1. Th3Si2 in P4/mbm, #127: PBE0 magnetic moment 0.00 μB per formula unit
2. brannerite-type magnesium metavanadate: r²SCAN+rVV10 magnetic moment 0.00 μB per formula unit
3. NiTeMoO6 in P21212: TASK (remark: not the ground state) magnetic moment 2.00 μB per formula unit
4. MoFe6Sb4 in I4/mmm: r²SCAN magnetic moment 16.36 μB per formula unit
5. GeSi15C16 in P3m1, #156: HSE06+D3 magnetic moment 0.00 μB per formula unit
6. Ba2Ru in Fm-3m, #225: GGA-PBE magnetic moment 0.00 μB per formula unit
7. Ag4Au5Ga2 in Pbam, #55: r²SCAN magnetic moment 0.00 μB per formula unit
8. ZnAlSbTe in R3m, #160: r²SCAN+rVV10 magnetic moment 0.00 μB per formula unit